| Crystal | Functional | Remark | Effective work function [eV] |
|---|---|---|---|
| largely disordered Ba$_3$Nb gate on HfO$_2$, interfacial oxygen 4.5 nm⁻² | r2SCAN | a learned potential made the glass; this method failed its lab check | 3.397 |
| Mo$_3$Y gate on ZrO$_2$ | r2SCAN | a learned potential made the glass; this method failed a lab check: effective work function on HfO₂ | 3.574 |